First-principles data

[r2SCAN] Pd5Cu2Ag2 in P-1: formation energy relative to the convex hull = 44 meV per atom, E_coh = 3.83 eV per atom, DOS at EF = 0.60 per eV per atom, Sommerfeld constant without mass enhancement = 12.78 mJ/(mol K²), D_calc = 10.96 g/cc
[r2SCAN] MnN in Pmmn: formation energy relative to the convex hull = 174 meV per atom, E_coh = 4.42 eV per atom, DOS at EF = 0.35 per eV per atom, Sommerfeld constant without mass enhancement = 1.66 mJ/(mol K²), D_calc = 4.91 g/cc
[r2SCAN] TiVMoGa in F-43m: formation energy relative to the convex hull = 62 meV per atom, E_coh = 4.75 eV per atom, DOS at EF = 0.42 per eV per atom, Sommerfeld constant without mass enhancement = 3.92 mJ/(mol K²), D_calc = 7.39 g/cc
[r²SCAN+rVV10] Tl2PbS3 in Immm: formation energy relative to the convex hull = 38 meV per atom, E_coh = 3.25 eV per atom, DOS at EF = 0.38 per eV per atom, Sommerfeld constant without mass enhancement = 5.34 mJ/(mol K²), D_calc = 7.96 g/cc, formation energy per atom including spin-orbit coupling = -0.332 eV per atom
[r²SCAN+rVV10] LaYAg2Sb4 in P4mm: formation energy relative to the convex hull = 5 meV per atom, E_coh = 4.05 eV per atom, DOS at EF = 0.21 per eV per atom, Sommerfeld constant without mass enhancement = 3.92 mJ/(mol K²), D_calc = 7.63 g/cc, formation energy per atom including spin-orbit coupling = -0.788 eV per atom
[r2SCAN] CaLa7 in Fm-3m: formation energy relative to the convex hull = 25 meV per atom, E_coh = 3.67 eV per atom, DOS at EF = 1.03 per eV per atom, Sommerfeld constant without mass enhancement = 19.36 mJ/(mol K²), D_calc = 5.61 g/cc
[r2SCAN] Mn3Pt in I4/mmm: formation energy relative to the convex hull = 0.0 meV per atom, E_coh = 4.32 eV per atom, DOS at EF = 0.39 per eV per atom, Sommerfeld constant without mass enhancement = 3.64 mJ/(mol K²), D_calc = 10.23 g/cc, formation energy per atom including spin-orbit coupling = -0.473 eV per atom
[r2SCAN] IrPdIn2 in P4/mmm: formation energy relative to the convex hull = 55 meV per atom, E_coh = 4.35 eV per atom, DOS at EF = 0.38 per eV per atom, Sommerfeld constant without mass enhancement = 3.56 mJ/(mol K²), D_calc = 12.84 g/cc, formation energy per atom including spin-orbit coupling = -0.329 eV per atom